## LiLaTe2 (I41/amd, No. 141)
r2SCAN+rVV10 results
cell volume (16 atoms): 513.4 Å³
volume per atom: 32.09 Å³

## K3Ag3As2 (R-3m, No. 166)
PBEsol+D3 results
cell volume V (hexagonal axes, 24 atoms): 615.1 Å³

## ZrV2 (P63/mmc)
r2SCAN results
conventional cell volume (Z = 4): 196.9 Å³
volume per atom: 16.41 Å³

## ZrS2 (R-3m, No. 166)
PET-OMAD-S+D3(BJ) (machine-learned potential) results
conventional cell volume (hexagonal axes): 188.4 Å³
number of atoms in the cell: 9

## KS (P63/mmc, No. 194)
optPBE-vdW results
unit cell volume: 242.5 Å³
number of atoms in the cell: 8

## Sr2MnPt3Sn4 (P-4m2, No. 115)
r2SCAN results
unit-cell volume (10 atoms): 233.8 Å³
volume per atom: 23.38 Å³

## Cu2InAlS4 (I-4, No. 82)
PBEsol results
unit-cell volume: 309.6 Å³
number of formula units Z: 2

## VW5Mo6 (Immm, No. 71)
r2SCAN results
conventional cell volume (24 atoms): 373.2 Å³